Simulation summary

formula	symmetry	case	functional	remark	highest-frequency Γ mode without LO–TO splitting [cm-1]
orthorhombic Al1 Mn1 Sn1	Pnma	-0.8% isotropic strain within the (001) plane	DFT (PBEsol)	without LO-TO splitting	372
orthorhombic F6 Fr1 Ni1 Tl1	Imma	-	r²SCAN+U	has imaginary modes; without LO-TO splitting	536
tetragonal Bi1 Cl12 Cs4 Sb1	I4_1/amd	-	r²SCAN+rVV10	without LO-TO splitting	333
rhombohedral F3 O4 Sb1 Sn3	R3	-	SevenNet-0 (machine-learned potential)	without LO-TO splitting	640
monoclinic Ag1 Al3 Ga2	C2/m	-	PET-OMAD-S (machine-learned potential)	without LO-TO splitting	248